DFT results

M06-SX run on Ba1 Mn1 O8 S2 in #148 finished: magnetic moment = 5.00 μB/formula unit
MS0 run on N5 Ni1 Zr4 in #87 (remark: another spin order may be lower) finished: total spin moment per formula unit = 1.75 μB
PBE run on As1 Lu1 Zr1 in #129 finished: magnetic moment = 0.00 μB/formula unit
PBE run on La1 Ru3 Sn2 in #191 (remark: another spin order may be lower) finished: net moment per formula unit = 0.96 μB